DFT results

With r2SCAN+rVV10, we obtain for Cs2AgAuBr6 (space group I4/mmm) a V/N of 32.8 Å3/atom.

Calculations on LiCr<sub>2</sub>O<sub>4</sub> (space group Pmc2<sub>1</sub>) with r2SCAN yield a magnetization M of 0.71 μ_B/atom.

With r2SCAN, of the electrons alone, at long wavelengths, we obtain for CrP<sub>2</sub>H (space group R-3m) a n<sub>max</sub> − n<sub>min</sub> of 2.221 and a refractive index n of 4.308.

Calculations on A15 Nb<sub>3</sub>Sb with vdW-DF2 (remark: doubtful) yield a D(E) averaged from about 0.2 eV below to about 0.2 eV above E<sub>F</sub> of 0.482 states/eV per atom.